| Compound | Space group | Case | Functional | Remark | Result |
|---|---|---|---|---|---|
| As3Lu2Y | I4/mmm | - | PBEsol | - | density of states within about 0.2 eV of the Fermi level 0.114 states/eV per atom |
| ReS3SeTi | P3m1 | - | r²SCAN+D3(BJ) | - | density of states within about 0.2 eV of the Fermi level 0.514 states/eV per atom; spin polarisation near the Fermi level 63.88 %; largest spin moment on one atom 0.469 μB |
| Ga2InSn | Fm-3m | - | r2SCAN | doubtful | density of states within about 0.2 eV of the Fermi level 0.375 states/eV per atom |
| Sn5C | P3m1 | - | r2SCAN | - | density of states within about 0.2 eV of the Fermi level 0.238 states/eV per atom |
| PbGe9 | I-4m2 | +1% biaxial strain in the (100) plane | SCAN | - | density of states within about 0.2 eV of the Fermi level 0.081 states/eV per atom |
| Cu2PbSe4Zn | I-42m | - | vdW-DF-cx | - | density of states within about 0.2 eV of the Fermi level 0.352 states/eV per atom |
| Ti2In2N | R-3m | (10-11) surface, 10.8 Å film | r²SCAN+rVV10 | - | density of states within about 0.2 eV of the Fermi level 0.633 states/eV per atom |
| NTi2 | R-3m | on the lattice of Hf2N | LDA | - | density of states within about 0.2 eV of the Fermi level 0.935 states/eV per atom; mean Fermi velocity 2.685 10⁵ m/s |
| TiNi4Al5 | P4/mmm | -2% biaxial strain in the (001) plane | TPSS | - | density of states within about 0.2 eV of the Fermi level 0.508 states/eV per atom; energy relative to the unstrained cell 6.794 meV/atom; mean in-plane stress, positive in tension -3.571 GPa |
| AlYZn4 | P6/mmm | - | HSE06 | - | density of states within about 0.2 eV of the Fermi level 0.255 states/eV per atom; shear modulus (Hill average) 35.27 GPa; Young's modulus (Hill average) 91.43 GPa; elastic constant C11 141.4 GPa; elastic constant C12 61.50 GPa; elastic constant C13 36.70 GPa |
| NbSSe3W | P3m1 | +1.6% biaxial strain in the (0001) plane, other dimensions held | rVV10 | - | density of states within about 0.2 eV of the Fermi level 0.583 states/eV per atom; energy relative to the unstrained cell 6.845 meV/atom; mean in-plane stress, positive in tension 3.099 GPa |
| GePt4Si2SnSr2 | P-4m2 | at 16 GPa | optB88-vdW | - | density of states within about 0.2 eV of the Fermi level 0.389 states/eV per atom |
| Mo2Ta2W | Fmm2 | (010) surface, 4.6 Å film | MS0 | - | density of states within about 0.2 eV of the Fermi level 1.173 states/eV per atom |
| Zr3Mo3Ge2Si | P-62m | on the lattice of Zr3Ru3Ge2Si | r²SCAN+rVV10 | - | density of states within about 0.2 eV of the Fermi level 0.983 states/eV per atom |
| Hf2Mo2V | R-3m | +2.4% uniaxial strain along [11-20] | AM05 | - | density of states within about 0.2 eV of the Fermi level 1.113 states/eV per atom |
| BGa4P4Sb | R3m | - | r²SCAN-L | - | density of states within about 0.2 eV of the Fermi level 0.078 states/eV per atom |